First-principles data

- Cu₂NiIn (space group P3m1, #156): r2SCAN meta-GGA unit cell volume 1024 Å³, number of atoms in the cell 72
- Pt₅Ga₃ (space group Pbam, #55): HSE06 hybrid DFT unit cell volume 237.3 Å³, number of formula units Z 2